Calculated properties

crystal; space group; theory; remark; largest site-resolved magnetic moment [Bohr magnetons]; volume magnetization μ0M [T]; E(lowest non-FM order) − E(FM) [meV per magnetic atom]
europium(II) phosphate; #147; DFT-r2SCAN; the magnetic order is undecided; 6.75; 1.13; 0.0
Co1 La2 Ni1 O6; #148; r²SCAN+U; -; 1.54; 0.31; 50